| crystal | symmetry | method | theoretical band gap [eV] |
|---|---|---|---|
| CsB5O6(OH)4·2H2O | C2/c | r2SCAN+rVV10 | 6.33 |